Computed values

formula	space group	case	method	result
Au₃FeO₆	C2/m	for T = 300 K	r2SCAN+U	median heat-carrier speed in the least thermally conductive direction 1.3 km/s; median relaxation time of heat-carrying phonons along the lowest-κ direction 17 ps
PtPdBaO₆	P312	for T = 600 K	r²SCAN	median velocity of phonons carrying heat along the best-conducting direction 1.8 km/s; τ_median of heat carriers along the axis of largest κ 3.3 ps